DFT results

[PBEsol] Li2CaMgBr6 (R3, No. 146): volume of the conventional unit cell (hexagonal axes, 30 atoms) = 758.7 Å³, volume per atom = 25.29 Å³
[r2SCAN] Al2Si2O7 (P21/c, No. 14): cell volume V (22 atoms) = 228.6 Å³
[r2SCAN] cubic RbCdF3: conventional cell volume = 86.05 Å³, number of formula units Z = 1
[r2SCAN] LiBaMg (Cmcm, No. 63): volume of the conventional unit cell = 825.8 Å³, number of formula units Z = 8, volume per atom = 34.41 Å³
[r2SCAN] HfTaZn (Fmmm, No. 69): unit-cell volume = 424.9 Å³, number of atoms in the cell = 24, volume per atom = 17.70 Å³
[PBE] RbSrLaTeO6 (F-43m, No. 216): conventional cell volume = 641.1 Å³, number of atoms in the cell = 40
[vdW-DF2] In3GaAl4Sb3As5 (Pm, No. 6): unit cell volume = 486.5 Å³, number of formula units Z = 1
[r²SCAN+rVV10] YAgSe2 (P3m1, No. 156): unit cell volume = 103.9 Å³, number of atoms in the cell = 4
[HSE06+D3] Li2HgSnTe4 (I-42m): unit-cell volume = 486.4 Å³, number of formula units Z = 2
[r2SCAN] Na2CaPbF6 (R3, No. 146): conventional cell volume (hexagonal axes, Z = 3) = 457.5 Å³
[r2SCAN] Zr4O (R-3m, No. 166): cell volume V (hexagonal axes, 45 atoms) = 909.0 Å³, volume per atom = 20.20 Å³
[r2SCAN] Te4O9 (R-3, No. 148): conventional cell volume (hexagonal axes) = 1134 Å³, number of atoms in the cell = 78, volume per atom = 14.54 Å³
[PBE] Mn6AlIn (Pm-3): unit cell volume = 99.77 Å³, number of formula units Z = 1, volume per atom = 12.47 Å³
[r2SCAN] RbKCa2F6 (Fm-3m): cell volume V = 701.8 Å³, number of formula units Z = 4, volume per atom = 17.55 Å³
[r2SCAN] CrMn3Al2B4 (Pmm2, No. 25): unit cell volume = 94.60 Å³, number of atoms in the cell = 10
[PBEsol] RhCu2Al6 (C2/m, No. 12): unit cell volume (18 atoms) = 293.5 Å³
[PBEsol] ordered Ba0.5Sr1.5Cd2Bi2S (Amm2, No. 38): volume of the unit cell = 868.1 Å³, number of atoms in the cell = 28, volume per atom = 31.00 Å³
[r2SCAN] InAlAsSb (P3m1): unit cell volume = 115.5 Å³, number of atoms in the cell = 4
[HSE06] Ti2Mo (P4/mmm): cell volume (Z = 2) = 97.59 Å³
[r²SCAN+rVV10] RbKSiTe2Se (C2/m, No. 12): unit cell volume (Z = 4) = 862.8 Å³
[r²SCAN+D3(BJ)] Janus SnSSe (P3m1): cell volume V (3 atoms) = 73.60 Å³
[r2SCAN] LaMgPd6 (P4/mmm): conventional cell volume = 135.4 Å³, number of atoms in the cell = 8
[PBEsol] NiCu (Pm-3m): cell volume V (Z = 1) = 21.70 Å³, volume per atom = 10.85 Å³
[PBEsol] AgCuAl2Se4 (I-4): cell volume V (Z = 2) = 362.7 Å³
[r2SCAN] LaIrCu (Imma, No. 74): unit cell volume (12 atoms) = 220.1 Å³, volume per atom = 18.34 Å³
[AM05] TaRuAgCu (Pmmm, No. 47): unit cell volume (Z = 1) = 58.23 Å³, volume per atom = 14.56 Å³
[PBEsol] Li2InAlSSe3 (P1): cell volume V = 188.7 Å³, number of formula units Z = 1
[r2SCAN] HfSnO4 (I-4m2, No. 119): unit cell volume = 165.9 Å³, number of atoms in the cell = 12
[r2SCAN] Ir2CuZn3 (Cmmm): unit-cell volume = 159.0 Å³, number of formula units Z = 2
[PBEsol] SrPbF4 (R-3m): volume of the conventional unit cell (hexagonal axes, Z = 3) = 297.4 Å³
[MEAM (force field)] FeCo10Ni (Pmm2, No. 25): cell volume = 133.4 Å³, number of atoms in the cell = 12, volume per atom = 11.12 Å³
[r²SCANh] chalcopyrite LiInSe2 (I-42d, No. 122): volume of the conventional unit cell = 418.7 Å³, number of formula units Z = 4